First-principles data

YCu2Si (space group Cmcm)
functional: DFT-PBEsol
unit cell volume: 253.5 Å³
number of atoms in the cell: 16

rhombohedral NbSeCl (space group R3m)
functional: r2SCAN+rVV10
unit cell volume (hexagonal axes, 9 atoms): 188.5 Å³
volume per atom: 20.94 Å³

tetragonal FeNbGe2 (space group P4/nmm)
functional: DFT-r2SCAN
unit cell volume (8 atoms): 122.3 Å³

tetragonal SrCaPI (space group P4/mmm)
functional: PET-MAD-S 1.6 (machine-learned potential)
volume of the conventional unit cell: 124.9 Å³
number of atoms in the cell: 4

NaCl-type GaN
functional: r2SCAN+D3(BJ)
unit cell volume: 74.89 Å³
number of formula units Z: 4

triclinic Li2HgBr2I2 (space group P1)
functional: DFT-r2SCAN
unit cell volume: 233.3 Å³
number of formula units Z: 1
volume per atom: 33.33 Å³

orthorhombic ordered Si0.5Ge0.5 (space group Imm2)
functional: Tersoff (force field)
unit cell volume (20 atoms): 425.5 Å³
volume per atom: 21.28 Å³

rhombohedral Ba2Li3Ge (space group R-3m)
functional: PET-MAD-S 1.6 (machine-learned potential)
remark: doubtful: it relaxed to a cell whose proportions differ from the given one's by over 8%
unit-cell volume (hexagonal axes): 522.8 Å³
number of formula units Z: 3

monoclinic Sn3Te2S (space group C2/c)
functional: r2SCAN+rVV10
unit-cell volume: 702.2 Å³
number of formula units Z: 4

monoclinic Cd2Pb2BiAs3 (space group C2)
functional: DFT-PBEsol
unit cell volume (16 atoms): 502.8 Å³
volume per atom: 31.42 Å³

tetragonal PtAg2In (space group I-4m2)
functional: HSEsol+SOC
cell volume V: 135.0 Å³
number of formula units Z: 2
volume per atom: 16.88 Å³

Hf4IrAs (space group P4/mcc)
functional: DFT-PBEsol
unit cell volume (Z = 2): 228.2 Å³

cubic MoZn3 (space group Pm-3m)
functional: DFT-r2SCAN
unit cell volume: 55.96 Å³
number of formula units Z: 1

MnNiTi2O6 (space group R3)
functional: PET-OMat-S (machine-learned potential)
unit cell volume (hexagonal axes): 323.9 Å³
number of formula units Z: 3

cubic MgZrCoRh (space group F-43m)
functional: DFT-r2SCAN
volume of the unit cell: 250.4 Å³
number of formula units Z: 4

Zr2TiZn3 (space group P4/mmm)
functional: DFT-r2SCAN
cell volume: 103.7 Å³
number of formula units Z: 1

tetragonal K4OI2 (space group I4/mmm)
functional: DFT-r2SCAN
volume of the conventional unit cell (Z = 2): 485.7 Å³

tetragonal Na2CoV2O7 (space group P-42_1m)
functional: PBE+U
volume of the conventional unit cell: 366.5 Å³
number of atoms in the cell: 24

rhombohedral LaPrCF (space group R3m)
functional: DFT-PBEsol
unit cell volume (hexagonal axes): 212.0 Å³
number of formula units Z: 3

rhombohedral SrAsH (space group R3m)
functional: DFT-PBEsol
unit cell volume (hexagonal axes): 192.8 Å³
number of atoms in the cell: 9

monoclinic SnGe2O6 (space group C2)
functional: rigid-ion Morse (force field)
unit-cell volume: 326.4 Å³
number of formula units Z: 2
volume per atom: 18.14 Å³

Mn5CoNi (space group R3m)
functional: MEAM (force field)
volume of the unit cell (hexagonal axes, Z = 3): 252.6 Å³

orthorhombic MgBe3Se3Te (space group Pmm2)
functional: DFT-r2SCAN
cell volume V (8 atoms): 165.3 Å³
volume per atom: 20.66 Å³

rhombohedral ScNb(BO3)2 (space group R-3)
functional: DFT-r2SCAN
unit cell volume (hexagonal axes): 307.2 Å³
number of formula units Z: 3

tetragonal Al5PtCo2 (space group I4/mmm)
functional: rev-vdW-DF2
volume of the unit cell (16 atoms): 212.3 Å³

MgCu2In (space group Fm-3m)
functional: DFT-r2SCAN
unit cell volume: 249.6 Å³
number of atoms in the cell: 16

monoclinic SrSnO (space group P2_1/m)
functional: DFT-r2SCAN
unit cell volume: 131.0 Å³
number of formula units Z: 2

SrGeO3 (space group Pm-3m)
functional: revTPSS
unit-cell volume (5 atoms): 55.80 Å³
volume per atom: 11.16 Å³

trigonal Li2BaCaSb2 (space group P-3m1)
functional: PBE0
conventional cell volume: 166.9 Å³
number of formula units Z: 1
volume per atom: 27.81 Å³

monoclinic NaTcO(PO4) (space group C2/c)
functional: DFT-r2SCAN
unit cell volume (32 atoms): 369.3 Å³
volume per atom: 11.54 Å³

CdZnS2 (space group P3m1)
functional: PBE+D3(BJ)
unit cell volume (4 atoms): 89.85 Å³

orthorhombic InTaF8 (space group Fmm2)
functional: r2SCAN+rVV10
volume of the conventional unit cell (40 atoms): 488.8 Å³